Computed values

r2SCAN predicts that La$_{3}$Ni$_{2}$Ge$_{2}$ (Immm, No. 71) has a conventional cell volume (Z = 2) of 331.9 Å³.

PET-OMat-S (machine-learned potential) predicts that NdCuIn$_{3}$ (I4mm, No. 107) has a conventional cell volume (Z = 2) of 238.9 Å³.

r2SCAN gives Ba$_{3}$Sc$_{2}$Cr$_{2}$As$_{2}$O$_{5}$ (I4/mmm, No. 139) a cell volume of 502.6 Å³ and a number of atoms in the cell of 28.

PBE gives GaScAlN$_{3}$ (Imm2, No. 44) a volume of the unit cell (Z = 2) of 119.7 Å³.

HSE06 gives Mg$_{2}$InN (R$\bar{3}$m, No. 166) a cell volume (hexagonal axes) of 205.2 Å³ and a number of atoms in the cell of 12.

rigid-ion Morse (force field) gives Mg$_{2}$GeSiO$_{6}$ (R3, No. 146) a unit cell volume (hexagonal axes) of 287.4 Å³ and a number of atoms in the cell of 30.

LDA predicts that iron diboride (Pmmn, No. 59) has a cell volume of 44.27 Å³, a number of formula units Z of 2 and a volume per atom of 7.378 Å³.

r2SCAN gives HfAg$_{5}$ (P$\bar{6}$2m, No. 189) a unit cell volume (6 atoms) of 106.5 Å³.

PBEsol gives ZrMoCN (P3m1, No. 156) a unit cell volume of 45.40 Å³ and a number of atoms in the cell of 4.

PBEsol gives CdZnSSe (P3m1, No. 156) a unit cell volume of 93.48 Å³ and a number of atoms in the cell of 4.

r2SCAN predicts that Sc$_{4}$MgZrSi$_{4}$ (P4/m, No. 83) has a volume of the unit cell (Z = 1) of 190.2 Å³.

PBEsol gives NiSnGe (F$\bar{4}$3m, No. 216) a volume of the unit cell of 210.3 Å³ and a number of formula units Z of 4.

HSE06 predicts that Cd2HgS2Te (Imm2) has a volume of the unit cell (Z = 2) of 343.3 Å³.

r2SCAN gives HfZr$_{2}$CTe (Pnma, No. 62) a unit cell volume of 371.2 Å³ and a number of formula units Z of 4.

r2SCAN+rVV10 predicts that NaIn$_{7}$Sb$_{7}$ (P$\bar{3}$m1, No. 164) has a unit cell volume of 1019 Å³ and a number of formula units Z of 2.

MACE-MPA-0 (machine-learned potential) gives PbMnPAs (P3m1, No. 156) a unit cell volume (4 atoms) of 81.15 Å³.

r2SCAN+rVV10 predicts that MgSi$_{2}$ (P4$_{2}$/mnm, No. 136) has a unit cell volume of 145.4 Å³, a number of formula units Z of 2 and a volume per atom of 24.24 Å³.

PBEsol gives Cs$_{2}$NaLi$_{2}$Br$_{5}$ (C2/m, No. 12) a unit cell volume of 628.9 Å³ and a number of formula units Z of 2.

r2SCAN+D3(BJ)-ATM predicts that Sc$_{4}$ZrZn (P4/mmm, No. 123) has a unit cell volume (6 atoms) of 133.7 Å³.

OFR2 predicts that Sc$_{4}$AlN$_{5}$ (Immm, No. 71) has a unit-cell volume of 215.0 Å³ and a number of formula units Z of 2.

HSE06 predicts that Mg$_{3}$Ga$_{3}$N$_{5}$ (R$\bar{3}$m, No. 166) has a volume of the conventional unit cell (hexagonal axes, Z = 12) of 1562 Å³.

PBEsol gives FePdSn$_{4}$ (I422, No. 97) a volume of the unit cell of 231.8 Å³ and a number of atoms in the cell of 12.

MACE-MPA-0 (machine-learned potential) predicts that Mn3AgN (P-4m2) (remark: doubtful) has a unit cell volume (Z = 1) of 61.96 Å³.

PBEsol gives ZrTiSe$_{4}$ (C2/m, No. 12) a unit cell volume of 561.9 Å³ and a number of formula units Z of 4.